Simulation summary

At the PBEsol level, Nb5Ga in P2/m (+1.5% uniaxial strain along [100], other dimensions held) (remark: doubtful: it relaxed to a cell whose proportions differ from the given one's by over 8%) shows a lowest optical phonon at the zone centre (negative if imaginary) of 90.86 cm⁻¹. According to PET-OMAD-S (machine-learned potential), In4GaSb5 in Imm2 (-2.4% biaxial strain in the (001) plane) has a lowest optical phonon at the zone centre (negative if imaginary) of 32.31 cm⁻¹.